Calculated properties

Formula & Symmetry & Theory & Unit cell volume [Å³] & Number of atoms in the cell \\
\hline
TiTaNi₂Al₄ & Pmm2 & LDA & 109.9 & 8 \\